crystal, space group, method, result
monoclinic Sr5Ag5Zn2, No. 12, DFT (r2SCAN), C46 -2.9 GPa
triclinic Ag2AsTeS4, No. 1, r2SCAN+rVV10, C44 7.4 GPa; C55 10.4 GPa; C66 16.2 GPa; C14 3.7 GPa; C15 2.9 GPa; C16 2.0 GPa
monoclinic Na2Mn2(C2O4)(SO3)2·2H2O, No. 15, r2SCAN+U+rVV10, C11 95.1 GPa; C12 36.4 GPa; C13 49.1 GPa; C22 79.4 GPa; C23 34.2 GPa; C33 79.0 GPa
orthorhombic La3Ag3Al8, No. 71, DFT (r2SCAN), C44 66.6 GPa; C55 50.9 GPa; C66 73.4 GPa
orthorhombic Y3PS6, No. 36, DFT (r2SCAN), C44 16.6 GPa; C55 10.9 GPa; C66 14.3 GPa
triclinic Ca2La2MgTi3O12, No. 1, DFT (r2SCAN), C45 -1.0 GPa; C46 -1.2 GPa; C56 -1.6 GPa
monoclinic Sc4Pd5Au, No. 12, DFT (r2SCAN), C11 172 GPa; C12 110 GPa; C13 103 GPa; C22 168 GPa; C23 89.2 GPa; C33 188 GPa
tetragonal Zn2SnSe4, No. 121, r2SCAN+rVV10, C11 56.6 GPa; C12 28.4 GPa; C13 32.9 GPa; C33 62.8 GPa; C44 33.4 GPa; C66 31.5 GPa
CaMg14Ti, P-6m2, DFT (r2SCAN), C11 57.0 GPa; C12 41.8 GPa; C13 16.3 GPa; C33 85.5 GPa; C44 20.9 GPa
ErCoGa5, P4/mmm, DFT (r2SCAN), C11 196 GPa; C12 40.2 GPa; C13 57.8 GPa; C33 191 GPa; C44 59.2 GPa; C66 54.4 GPa
rhombohedral FeTi3S6, No. 148, DFT (r2SCAN), C15 -6.4 GPa
triclinic C20H12Cl4N2O2, No. 2, r2SCAN+rVV10, C45 -2.4 GPa; C46 -2.6 GPa; C56 0.7 GPa
La8As4PSe3, R-3m, r2SCAN+rVV10, C11 130 GPa; C12 39.4 GPa; C13 55.2 GPa; C33 112 GPa; C44 61.2 GPa; C14 -22.7 GPa
monoclinic C8H13NO6, No. 4, r2SCAN+rVV10, C44 8.1 GPa; C55 9.4 GPa; C66 3.2 GPa; C15 0.8 GPa; C25 2.7 GPa; C35 4.4 GPa
triclinic C16H8F4I2N4, No. 2, r2SCAN+rVV10, C24 -14.3 GPa; C25 13.0 GPa; C26 -21.1 GPa; C34 -3.5 GPa; C35 1.2 GPa; C36 -3.1 GPa
cubic Au3TaTe4, No. 215, r2SCAN+rVV10 and r2SCAN, C11 57.0 GPa; C12 20.1 GPa; C44 17.2 GPa
hexagonal MnIrSi, No. 189, DFT (r2SCAN), C11 351 GPa; C12 150 GPa; C13 141 GPa; C33 262 GPa; C44 102 GPa
orthorhombic La4Ni3Ga, No. 25, DFT (r2SCAN), C44 16.2 GPa; C55 6.5 GPa; C66 21.2 GPa
Y2MnHfO6, P21/c, r2SCAN+U, C11 273 GPa; C12 125 GPa; C13 103 GPa; C22 328 GPa; C23 130 GPa; C33 154 GPa
monoclinic C14H12B2O4, No. 14, r2SCAN+rVV10, C46 0.4 GPa
V(PO4)F, C2/c, r2SCAN+U, C44 33.7 GPa; C55 113 GPa; C66 76.2 GPa; C15 -82.6 GPa; C25 -4.0 GPa; C35 -3.7 GPa
CaTi2O4, Pmmn, r2SCAN+U, C11 243 GPa; C12 62.5 GPa; C13 64.4 GPa; C22 226 GPa; C23 75.5 GPa; C33 251 GPa
tetragonal Na4SnS4, No. 114, DFT (r2SCAN), C11 42.3 GPa; C12 11.4 GPa; C13 17.3 GPa; C33 61.2 GPa; C44 8.0 GPa; C66 14.3 GPa
Cu(BF4)F, C2/c, DFT (r2SCAN), C46 -0.7 GPa